PtRh₂Mo in #65
functional: SevenNet-0 (machine-learned potential)
ω_max(Γ) of the simulation cell: 188.4 cm-1

BGe₂P in #122
functional: DFT (LDA)
ω_max(Γ) of the simulation cell: 677.2 cm-1